{"compound": "RbZn₄P₃", "space_group": "R-3m", "method": "r2SCAN meta-GGA", "volume of the conventional unit cell (hexagonal axes) [Å³]": 494.0, "number of atoms in the cell": 24}